Computed values

Crystal & Symmetry & Theory & Result \\
\hline
Au$_{2}$Bi$_{3}$ & C2/c, monoclinic & r2SCAN+rVV10 & shortest Au–Bi distance 2.82 Å \\
BaPt$_{2}$Cu$_{3}$ & P6/mmm, hexagonal & r²SCAN & shortest Pt–Cu distance 2.58 Å; shortest Ba–Pt distance 3.18 Å \\
CePu$_{2}$S$_{3}$ & P-3m1, trigonal & r²SCAN & shortest Pu–S distance 2.82 Å; shortest Ce–S distance 2.88 Å \\
Tl$_{2}$CaF$_{8}$ & C2/m, monoclinic & r²SCAN & shortest Tl–F distance 2.08 Å; shortest Ca–F distance 2.18 Å \\
BaIr$_{4}$As$_{12}$ & Im-3, cubic & r²SCAN & shortest Ir–As distance 2.49 Å; shortest Ba–As distance 3.30 Å \\
Rb$_{2}$PoCl$_{4}$ & I4/mmm, tetragonal & r2SCAN+rVV10 & shortest Po–Cl distance 2.67 Å; shortest Rb–Cl distance 3.37 Å \\
Nb$_{3}$WSe$_{8}$ & Cm, monoclinic & r2SCAN+rVV10 & shortest W–Se distance 2.53 Å; shortest Nb–Se distance 2.57 Å \\
MnNi2Pt3 & Cmmm & r²SCAN & shortest Ni–Pt distance 2.62 Å; shortest Mn–Pt distance 2.66 Å \\
ScPtIn$_{5}$ & P4/mmm, tetragonal & r²SCAN & shortest Pt–In distance 2.78 Å; shortest In–In bond length 3.06 Å; shortest Sc–In distance 3.14 Å \\
TiTaNb & Fmm2, orthorhombic & r²SCAN & shortest Nb–Nb bond length 2.82 Å; shortest Ta–Ta bond length 2.82 Å; shortest Ti–Ti bond length 2.82 Å \\
Nb2Ge & Pnma & r²SCAN & shortest Nb–Ge distance 2.60 Å \\
Rb₂DyHoTe₄ & #10 & r2SCAN+rVV10 & shortest Ho–Te distance 3.08 Å; shortest Dy–Te distance 3.09 Å; shortest Rb–Te distance 3.60 Å \\
ScZr$_{2}$TiN$_{4}$ & P2/m, monoclinic & r²SCAN & shortest Ti–N distance 2.20 Å; shortest Sc–N distance 2.23 Å; shortest Zr–N distance 2.25 Å \\
BaScSn & P4/nmm, tetragonal & r²SCAN & shortest Sc–Sn distance 3.05 Å; shortest Ba–Sn distance 3.63 Å \\
NpSnCl6 & R-3 & r2SCAN+rVV10 & shortest Np–Cl distance 2.61 Å; shortest Sn–Cl distance 2.82 Å \\
NaFe3Cl9 & Cc & r2SCAN+U+rVV10 & shortest Fe–Cl distance 2.16 Å; shortest Na–Cl distance 2.66 Å \\
Tl5PS4F2 & Amm2 & r2SCAN+rVV10 & shortest P–S distance 2.05 Å; shortest Tl–F distance 2.62 Å \\
NiAgIn$_{2}$ & Imm2, orthorhombic & r²SCAN & shortest Ni–In distance 2.62 Å; shortest Ni–Ag distance 2.75 Å \\
ScGa2AlO6 & C2/c & r²SCAN & shortest Ga–O distance 1.82 Å; shortest Al–O distance 1.87 Å; shortest Sc–O distance 2.02 Å \\
C$_{4}$H$_{12}$N$_{2}$O$_{8}$P$_{2}$Zn$_{2}$ & P-1, triclinic & r2SCAN+rVV10 & shortest N–H distance 1.03 Å; shortest H–C distance 1.09 Å; shortest P–O distance 1.52 Å; shortest Zn–O distance 1.90 Å \\
Cs$_{2}$Pd(N$_{3}$)$_{4}$ & P2$_{1}$/c, monoclinic & r²SCAN & shortest N–N bond length 1.16 Å; shortest Pd–N distance 2.03 Å; shortest Cs–N distance 3.25 Å \\
Y$_{2}$ZrNbN$_{4}$ & P2/m, monoclinic & r²SCAN & shortest Nb–N distance 2.26 Å; shortest Zr–N distance 2.28 Å; shortest Y–N distance 2.39 Å \\
Sr$_{2}$Pd$_{4}$P$_{3}$ & I-4m2, tetragonal & r²SCAN & shortest Pd–P distance 2.35 Å; shortest Sr–P distance 3.15 Å \\
CuZnP$_{2}$O$_{7}$ & C2, monoclinic & r²SCAN & shortest P–O distance 1.51 Å; shortest Cu–O distance 1.96 Å; shortest Zn–O distance 1.96 Å \\
Mn$_{3}$FeN$_{4}$ & I-42m, tetragonal & r²SCAN & shortest Mn–N distance 1.91 Å; shortest Fe–N distance 1.93 Å \\
Sr$_{2}$Zn$_{4}$In$_{3}$Al & P-4m2, tetragonal & r²SCAN & shortest Zn–In distance 2.66 Å; shortest Zn–Al distance 2.71 Å; shortest Sr–In distance 3.44 Å \\
AuCu3-type UGe$_{3}$ & - & r²SCAN & shortest U–Ge distance 2.99 Å \\
KCaCu2Cl6 & P-1 & r2SCAN+rVV10 & shortest Cu–Cl distance 2.18 Å; shortest Ca–Cl distance 2.71 Å; shortest K–Cl distance 3.04 Å \\
Ni$_{2}$Rh$_{3}$Pt$_{3}$ & Pmmm, orthorhombic & r²SCAN & shortest Ni–Rh distance 2.66 Å; shortest Rh–Pt distance 2.67 Å \\
Co$_{2}$Be & I4/mmm, tetragonal & r²SCAN & shortest Co–Be distance 2.27 Å \\
TaMn$_{8}$Ru$_{3}$ & P3m1, trigonal & r²SCAN & shortest Mn–Mn bond length 2.31 Å; shortest Mn–Ru distance 2.75 Å; shortest Ta–Ru distance 2.76 Å \\
Sr$_{2}$YbCu$_{2}$O$_{4}$Cl$_{2}$ & I4/mmm, tetragonal & r²SCAN & shortest Cu–O distance 1.96 Å; shortest Yb–O distance 2.46 Å; shortest Sr–O distance 2.63 Å; shortest Cu–Cl distance 3.01 Å \\